DFT results

Compound	Symmetry	System	Method	Remark	Result
SiB$_3$ (triboron silicide)	Imma	n-type conduction	HSE06 with spin–orbit coupling	-	maximum power factor divided by relaxation time at 300 K 8.2 ×10¹⁰ W/(m K² s); maximum power factor divided by relaxation time at 600 K 20 ×10¹⁰ W/(m K² s); maximum power factor divided by relaxation time at 900 K 31 ×10¹⁰ W/(m K² s)
Lu$_2$PN$_2$	I4/mmm	-	r2SCAN meta-GGA	doubtful: the cell is unstable against strain in DFT	second-order elastic constant C$_{11}$ 152.8 GPa; second-order elastic constant C$_{12}$ 57.18 GPa; second-order elastic constant C$_{13}$ 23.36 GPa; second-order elastic constant C$_{33}$ 195.2 GPa; second-order elastic constant C$_{44}$ 22.98 GPa
C$_9$H$_9$FN$_2$O	P$\bar{1}$	-	r²SCAN with spin–orbit coupling	-	valence-band spin splitting 0.00 meV; VB spin-splitting coefficient α 0.00 eV Å; CB spin splitting 0.00 meV; coefficient α of the linear-in-k spin splitting in the conduction band 0.00 eV Å
SnGa$_3$Ba	I4mm	-	r2SCAN meta-GGA	-	per-atom electron population of the occupied Sn(5s) states 1.3; occupied Sn 5s band centre relative to E$_F$ -7.83 eV; per-atom electron population of the occupied Sn(5p) states 2.9; occupied Sn 5p band centre relative to E$_F$ -3.17 eV